DFT results

r2SCAN meta-GGA gives the scandium gold silicide ScAu2Si (Cmcm, #63) a bare intraband plasma frequency ħω_p of 3.90 eV, a minimum unscreened plasma energy over polarizations of 3.26 eV, an energy of the lowest plasmon mode of 13.65 eV, a solar absorptance of an opaque sample of 48 %, a fraction of daylight transmitted by a 10-nm-thick film of 21 % and a width of the energy range where the principal components of Re ε differ in sign of 0.06 eV.

r2SCAN meta-GGA predicts that the scandium platinum germanide Sc2Pt9Ge (P4/mmm, #123) has a bare intraband plasma frequency ħω_p of 3.60 eV, a minimum unscreened plasma energy over polarizations of 3.48 eV, an energy of the lowest plasmon mode of 12.70 eV, a solar absorptance of an opaque sample of 43 %, a fraction of daylight transmitted by a 10-nm-thick film of 13 % and a width of the energy range where the principal components of Re ε differ in sign of 0.00 eV.

r2SCAN meta-GGA predicts that Ir2AlB2 (I4/mmm) has a bare intraband plasma frequency ħω_p of 5.64 eV, a minimum unscreened plasma energy over polarizations of 3.06 eV, an energy of the lowest plasmon mode of 23.28 eV, a solar absorptance of an opaque sample of 50 %, a fraction of daylight transmitted by a 10-nm-thick film of 54 % and a width of the energy range where the principal components of Re ε differ in sign of 0.57 eV.

r²SCAN+U predicts that YAg3Ni4O12 (Im-3) has a bare intraband plasma frequency ħω_p of 2.65 eV, a solar absorptance of an opaque sample of 64 %, a fraction of daylight transmitted by a 10-nm-thick film of 49 % and a mean interband ε″ (800–2500 nm) of 11.